compound; symmetry; system; method; remark; result; experiment
LuCuO3; Pnma; -; r2SCAN+U+rVV10 with independent particles and r2SCAN+U+rVV10's gap, where absorption reaches 1 per μm; by direct transitions alone, 0.05 eV above the indirect gap; photon energy at which absorption reaches 1 per μm 1.23 eV; -
monoclinic O₃Y₂; C2/m; -; r2SCAN; -; "electronic permittivity 4.03; ionic permittivity 16.6; refractive index 2.01; birefringence 0.040; reflectance below the gap 0.112; electronic polarisability 8.25 Å³ per formula unit"; "refractive index 1.97 (B-type, at 589 nm, only one index listed); O3Y2 (Ia-3): electronic permittivity 3.7 (from n squared)"
Ca2(Se2O5)(SeO3); P-1; -; r2SCAN; -; "bulk over shear modulus 1.70; longitudinal sound speed 4.34 km/s; transverse sound speed 2.49 km/s; mean sound speed 2.76 km/s; Debye temperature 333 K; minimum lattice thermal conductivity 0.85 W/(m K)"; -
Heusler Rh2MnSn; Fm-3m; -; r2SCAN; -; "electrons per atom (filled shells, Rh 4d) 8.5; band centre from the Fermi level (filled shells, Rh 4d) -2.96 eV; electrons per atom (filled shells, Mn 3d) 5.5; band centre from the Fermi level (filled shells, Mn 3d) -3.11 eV; electrons per atom (filled shells, Sn 5s) 1.3; band centre from the Fermi level (filled shells, Sn 5s) -8.92 eV"; -
stannite-type Cu₂Se₄SiZn; -; -; PBEsol; -; formation energy -0.38 eV per atom; -
triclinic Hf₂N₂O; P1; -; HSE06; -; "electronic permittivity 5.98; refractive index 2.45; birefringence 0.036; reflectance below the gap 0.176; electronic polarisability 9.46 Å³ per formula unit"; -
cubic Hf₃Sn; Pm3̄m; -; HISS; -; volume 21.7 Å³ per atom; -
cubic PtRhSi; F4̄3m; -; HSE06; -; density of states within about 0.4 eV of the Fermi level 0.254 states/eV per atom; -
P-6m2 WN(10-12) on F-43m BeTe(100); -; -; r2SCAN+rVV10; -; "shortest distance across 2.43 Å; interface dipole 0.0245 eV"; -
triclinic SSiTe; P1̄; antimony atom occupying a silicon lattice site (SbSi), 1 in every 12 substituted; vdW-DF-cx; doubtful: it includes the strain energy of another functional's geometry; substitution energy 1.32 eV; -
trigonal Cr₂Mn₃Te₈; P3̄m1; -; r2SCAN+rVV10; -; "mean Bader charge (Mn) 0.92 e; mean Bader charge (Cr) 0.94 e; mean Bader charge (Te) -0.58 e"; -
AgSn2(PO4)3; R-3c; (01-12) surface, ending in half a plane of AgO2 over PO2, from the bulk band edges; HSE06; -; surface ionization energy 8.87 eV; -
B2 CoFe; -; -; r2SCAN; -; "shear modulus 118 GPa; Young's modulus 297 GPa"; -
rhombohedral C₃Hf₄; R3̄m; -; r2SCAN; -; "highest mode slope 3.7 cm-1/GPa; highest mode Gruneisen parameter 1.05; least Gruneisen parameter of modes from 50 cm-1 1.03; bulk modulus 182 GPa"; -
Y5Co2Bi; I4/mcm; -; r2SCAN; -; sizes of spin moments (with spin-orbit coupling, Co) 1.27 μB; -
rhombohedral CsF₃Sr; R3̄c; -; HSE06; -; calculated band gap 8.48 eV; -
Na4BeBr6; Cc; -; r2SCAN+rVV10; -; formation energy -1.57 eV per atom; -
tetragonal AsCaNSr₂; P4/mmm; -; r2SCAN+rVV10; -; electron effective mass 0.22 electron masses; -
cubic IrMnRuV; F4̄3m; 99Ru Mössbauer spectrum; r2SCAN; -; field gradient's asymmetry (Ru) 0.00; -
triclinic Cu₂O₆RhTi; P1̄; -; r2SCAN; -; "largest atomic moment 0.66 μB; magnetisation 0.09 T; size of the spin polarisation at Fermi level 47 %; lead of parallel spins over the best other order -33.4 meV per magnetic atom"; -
RbKBeI4; P21/m; -; r2SCAN+rVV10; -; "hole mass (along b) 0.48 m_e; hole mass (at 20° from [101]) 6.9 m_e; hole mass (along [10−1]) 21 m_e"; -
tetragonal FeK₂O₄Tl; I4̄; lead atom occupying an iron lattice site (PbFe), 1 in every 4 substituted; HSE06; not the ground state; "calculated gap between filled and empty levels 0.422 eV; net spin moment of the cell 14 μB; largest spin moment on one atom 4.082 μB"; -
rhombohedral AcFrPo₂; R3̄m; -; r2SCAN+rVV10; -; "energy above hull 0.0 meV/atom; density 7.32 g/cm³; formation energy with spin-orbit coupling -1.402 eV/atom"; -
CaBi2O6; P-31m; -0.5% biaxial strain in the (10-10) plane; r2SCAN; doubtful; hole mass (harmonic mean over directions) 3.560 m_e; -
Ca3AuIn3Ge2; P-62m; -; PBEsol + SOC; -; phonon energy below which half of the resistivity at 77 K lies 12 meV; -
Fm-3m RbBr(110) on P3221 SiO2(01-11); -; -; r2SCAN+rVV10 with HSE06 band edges; -; "valence offset (film less substrate) 0.910 eV; conduction offset (film less substrate) -1.59 eV"; -
tetragonal Ag₂H₁₂N₄O₄S; P4̄2₁c; -; r2SCAN+rVV10; -; "vibrational free energy (50 K) 210 meV/atom; vibrational free energy (100 K) 208 meV/atom; vibrational free energy (200 K) 200 meV/atom; vibrational free energy (298 K) 188 meV/atom; vibrational free energy (600 K) 127 meV/atom; vibrational free energy (1000 K) 9 meV/atom"; -
cubic perovskite F₃MgTl; -; -; r2SCAN; -; volume 13.6 Å³ per atom; -
rhombohedral AgCs₂F₁₂Tl₃; R3̄m; -; r2SCAN; -; "energy above hull 46 meV/atom; cohesive energy 3.32 eV/atom; density 5.60 g/cm³; formation energy with spin-orbit coupling -2.128 eV/atom"; -
monoclinic K₂Ni₂NpS₄; C2/m; -; r2SCAN; -; "electron density of states mass 3.7 m_e; effective density of conduction states at 300 K 1.8e+20 per cm³; distance to the next conduction band of its spin 0.14 eV; hole mass 4.5 m_e; hole density of states mass 7.7 m_e; effective density of valence states at 300 K 5.4e+20 per cm³"; -
tetragonal Mo₂NaNpO₈; I4̄; -; r2SCAN+U; -; "nearest neighbours (Mo–O) 1.78 Å; nearest neighbours (Np–O) 2.45 Å; nearest neighbours (Na–O) 2.50 Å"; -
tetragonal Al₈Ni₄Zr; I4/mmm; -; r2SCAN; -; "field gradient Vzz (Zr) 1.12 ×10²¹ V/m²; field gradient's asymmetry (Zr) 0.00; quadrupole coupling size (Zr) 4.76 MHz; highest NQR line (Zr) 1.43 MHz; field gradient Vzz (Ni) -3.29 ×10²¹ V/m²; field gradient's asymmetry (Ni) 0.25"; -